crystal & space group & case & functional & remark & result & measured \\
\hline
Ca$_2$Cu$_2$SbP & P-6m2, #187 & - & DFT (r2SCAN) & - & energy above the ground-state hull 64 meV per atom; cohesive energy per atom 3.81 eV atom⁻¹; density of states at the Fermi level 0.07 per eV per atom; unrenormalized Sommerfeld coefficient γ$_0$ 1.02 mJ/(mol K²); ρ$_{calc}$ 4.76 g/cm3; DFT+SOC formation energy -0.830 eV atom⁻¹ & - \\
Y3Rh8In & R3m & - & DFT (r2SCAN) & - & energy above the ground-state hull 30 meV per atom; cohesive energy per atom 5.50 eV atom⁻¹; density of states at the Fermi level 0.87 per eV per atom; unrenormalized Sommerfeld coefficient γ$_0$ 24.7 mJ/(mol K²); ρ$_{calc}$ 9.64 g/cm3 & - \\
Y$_2$MgTe$_4$ & C2/m, #12 & - & r2SCAN+rVV10 & - & lattice vibrational entropy at 50 K 43.4 J/(mol K); lattice vibrational entropy at 100 K 118.3 J/(mol K); lattice vibrational entropy at 200 K 222.6 J/(mol K); lattice vibrational entropy at 298 K 289.1 J/(mol K); lattice vibrational entropy at 600 K 408.8 J/(mol K); lattice vibrational entropy at 1000 K 497.7 J/(mol K) & - \\
Co3PdSe8 & C2/m & - & r2SCAN+rVV10 & - & energy above the ground-state hull 42 meV per atom; cohesive energy per atom 3.73 eV atom⁻¹; density of states at the Fermi level 0.52 per eV per atom; unrenormalized Sommerfeld coefficient γ$_0$ 14.6 mJ/(mol K²); ρ$_{calc}$ 6.94 g/cm3 & - \\
Sr$_2$RhCoSi$_2$ & P-4m2, #115 & - & PBEsol+DMFT & - & Sommerfeld constant 7.482 mJ/(mol K²) & - \\
SrCaPtAl & R3m, #160 & - & r2SCAN+rVV10 & - & energy above the ground-state hull 76 meV per atom; cohesive energy per atom 4.18 eV atom⁻¹; density of states at the Fermi level 0.72 per eV per atom; unrenormalized Sommerfeld coefficient γ$_0$ 6.80 mJ/(mol K²); ρ$_{calc}$ 4.65 g/cm3; DFT+SOC formation energy -0.667 eV atom⁻¹ & - \\
solid Cu$_{11}$Sb$_3$ & - & - & DFT (r2SCAN) & - & relative volume change upon formation from the pure elements -11.3 %; formation enthalpy 114.8 kJ/mol; ΔE vs. competing phases 115 kJ/mol; elastic modulus 103 GPa; K 119 GPa; isotropic shear modulus G 38 GPa & - \\
CrFe2Pt & I-4m2 & - & DFT (r2SCAN) & - & energy above the ground-state hull 88 meV per atom; cohesive energy per atom 4.78 eV atom⁻¹; density of states at the Fermi level 0.76 per eV per atom; unrenormalized Sommerfeld coefficient γ$_0$ 7.16 mJ/(mol K²); ρ$_{calc}$ 11.25 g/cm3; DFT+SOC formation energy -0.155 eV atom⁻¹ & - \\
MoRh$_2$Pt & Ama2, #40 & - & DFT (r2SCAN) & - & energy above the ground-state hull 26 meV per atom; cohesive energy per atom 5.81 eV atom⁻¹; density of states at the Fermi level 0.86 per eV per atom; unrenormalized Sommerfeld coefficient γ$_0$ 8.12 mJ/(mol K²); ρ$_{calc}$ 14.32 g/cm3; DFT+SOC formation energy -0.262 eV atom⁻¹ & - \\
Mo$_2$Fe$_{21}$B$_6$ & Fm-3m, #225 & - & DFT (r2SCAN) & - & energy above the ground-state hull 64 meV per atom; cohesive energy per atom 5.16 eV atom⁻¹; density of states at the Fermi level 0.43 per eV per atom; unrenormalized Sommerfeld coefficient γ$_0$ 29.3 mJ/(mol K²); ρ$_{calc}$ 7.84 g/cm3 & - \\
LaAu$_2$InGa & P4/nmm, #129 & - & DFT (r2SCAN) & - & energy above the ground-state hull 39 meV per atom; cohesive energy per atom 3.89 eV atom⁻¹; density of states at the Fermi level 0.56 per eV per atom; unrenormalized Sommerfeld coefficient γ$_0$ 6.60 mJ/(mol K²); ρ$_{calc}$ 10.54 g/cm3; DFT+SOC formation energy -0.712 eV atom⁻¹ & - \\
MgTiAu$_4$ & Cmmm, #65 & (010) slab, slab thickness = 4.3 Å & PBEsol+DMFT & - & Sommerfeld constant 37.218 mJ/(mol K²) & - \\
Ti$_3$W & Pm-3n, #223 & - & PBEsol+DMFT & - & Sommerfeld constant 20.608 mJ/(mol K²) & - \\
Cs$_2$AgEuCl$_6$ & Fm-3m, #225 & - & r2SCAN+rVV10 & - & energy above the ground-state hull 0.0 meV per atom; cohesive energy per atom 3.59 eV atom⁻¹; density of states at the Fermi level 0.36 per eV per atom; unrenormalized Sommerfeld coefficient γ$_0$ 8.6 mJ/(mol K²); ρ$_{calc}$ 4.02 g/cm3 & - \\
Ba$_2$CaTe$_3$ & P-3m1, #164 & - & DFT (r2SCAN) & - & lowest zone-centre optic mode frequency (negative when imaginary) 56.02 cm^-1; average linear thermal expansion coefficient at 300 K 14.98 ppm/K; linear thermal expansion coefficient perpendicular to the c axis at 300 K 15.20 ppm/K; linear thermal expansion coefficient parallel to the c axis at 300 K 14.54 ppm/K; mode-averaged Grüneisen parameter at T = 300 K 1.460; constant-pressure heat capacity at 300 K 149.82 J/(mol K) & - \\
KTl & P6$_3$/mmc, #194 & - & DFT (r2SCAN) & - & energy above the ground-state hull 35 meV per atom; cohesive energy per atom 1.62 eV atom⁻¹; density of states at the Fermi level 0.15 per eV per atom; unrenormalized Sommerfeld coefficient γ$_0$ 0.72 mJ/(mol K²); ρ$_{calc}$ 5.17 g/cm3; DFT+SOC formation energy -0.202 eV atom⁻¹ & KTl (Cmce): formation enthalpy = -13.5 kcal/mol (298 K) \\
a-HfO$_2$-SiO$_2$ (38 mol% SiO$_2$, balance HfO$_2$) & - & - & r2SCAN+rVV10 & a learned potential made the glass & vibrational entropy (300 K) 2.16 k_B per atom; zero-point energy per atom 81.5 meV per atom & - \\
solid CoSn$_3$ & - & - & DFT (r2SCAN) & - & relative volume change upon formation from the pure elements -11.57 %; formation enthalpy -1.16 kJ/mol; ΔE vs. competing phases 1.16 kJ/mol & - \\
Pd$_3$In & Fm-3m, #225 & - & PBEsol+DMFT & - & Sommerfeld constant 3.276 mJ/(mol K²) & - \\
Fe$_3$B$_2$ & P4/mbm, #127 & under 3 GPa pressure & PBEsol+DMFT & - & Sommerfeld constant 79.05 mJ/(mol K²) & - \\
YRhO3 & Pnma & - & r2SCAN, harmonic, at constant volume & - & C$_v$ (r2SCAN, harmonic, T = 298 K) 96.0 J/(mol K) & - \\
La6IrCo & P-1 & - & PBEsol+DMFT & - & Sommerfeld constant 16.632 mJ/(mol K²) & - \\
YCu & Pm-3m & - & DFT (PBEsol) & - & average linear thermal expansion coefficient at 300 K 13.00 ppm/K; mode-averaged Grüneisen parameter at T = 300 K 1.482; constant-pressure heat capacity at 300 K 50.36 J/(mol K); absolute entropy at 298.15 K 86.02 J/(mol K) & - \\
TiNiGe & Pnma & - & PBEsol+DMFT & - & Sommerfeld constant 0.942 mJ/(mol K²) & - \\
PtCoGeSi & Pmn2$_1$, #31 & - & PBEsol+DMFT & - & Sommerfeld constant 2.240 mJ/(mol K²) & - \\
a-As$_{50}$S$_{50}$ & - & - & r2SCAN+rVV10 & a learned potential made the glass & vibrational entropy (300 K) 4.19 k_B per atom; zero-point energy per atom 35.9 meV per atom & - \\
RuPd$_3$As$_2$ & Ibam, #72 & - & DFT (r2SCAN) & - & energy above the ground-state hull 0.0 meV per atom; cohesive energy per atom 4.42 eV atom⁻¹; density of states at the Fermi level 0.13 per eV per atom; unrenormalized Sommerfeld coefficient γ$_0$ 1.92 mJ/(mol K²); ρ$_{calc}$ 9.93 g/cm3 & - \\
AgAu2Zn4 & P21/m & - & DFT (r2SCAN) & - & energy above the ground-state hull 72 meV per atom; cohesive energy per atom 2.33 eV atom⁻¹; density of states at the Fermi level 0.22 per eV per atom; unrenormalized Sommerfeld coefficient γ$_0$ 3.57 mJ/(mol K²); ρ$_{calc}$ 11.4 g/cm3; DFT+SOC formation energy -0.109 eV atom⁻¹ & - \\
Fe3PtB2 & Fmm2 & - & PBEsol+DMFT & - & Sommerfeld constant 118.80 mJ/(mol K²) & - \\
InAl(BO$_3$)$_2$ & R-3, #148 & - & DFT (r2SCAN) & - & lattice vibrational entropy at 50 K 4 J/(mol K); lattice vibrational entropy at 100 K 20 J/(mol K); lattice vibrational entropy at 200 K 70 J/(mol K); lattice vibrational entropy at 298 K 121 J/(mol K); lattice vibrational entropy at 600 K 247 J/(mol K); lattice vibrational entropy at 1000 K 360 J/(mol K) & - \\
Ca$_2$Rh$_3$As & R-3m, #166 & - & DFT (r2SCAN) & - & energy above the ground-state hull 0.0 meV per atom; cohesive energy per atom 4.63 eV atom⁻¹; density of states at the Fermi level 0.48 per eV per atom; unrenormalized Sommerfeld coefficient γ$_0$ 6.84 mJ/(mol K²); ρ$_{calc}$ 7.34 g/cm3 & - \\
Ca$_6$Ag$_5$Au & Cmmm, #65 & - & DFT (r2SCAN) & - & energy above the ground-state hull 28 meV per atom; cohesive energy per atom 2.89 eV atom⁻¹; density of states at the Fermi level 0.80 per eV per atom; unrenormalized Sommerfeld coefficient γ$_0$ 22.6 mJ/(mol K²); ρ$_{calc}$ 5.47 g/cm3; DFT+SOC formation energy -0.372 eV atom⁻¹ & - \\